orthorhombic ZrCa₂O₄ (Pbam) by derived from r2SCAN and from diffusion Monte Carlo on cohesion (with LDA's fixed nodes) => cohesive energy per unit volume from diffusion Monte Carlo 0.493 eV/Å³